First-principles data

Compound	Symmetry	Functional	Remark	Total magnetic moment [μB per formula unit]
hexagonal CaNi₃Ga₂	#194	r²SCAN	-	0.00
CrNiAs	Pmm2	GGA-PBEsol	another spin order may be lower	2.17